DFT results

1. cubic TaRhIrCu (F-43m): r²SCAN number of 5d electrons per tantalum atom in filled states 3.8, occupied Ta 5d band center relative to the Fermi level -3.94 eV, number of 4d electrons per rhodium atom in filled states 8.3, occupied Rh 4d band center relative to the Fermi level -3.42 eV, number of 5d electrons per iridium atom in filled states 8.0, occupied Ir 5d band center relative to the Fermi level -3.71 eV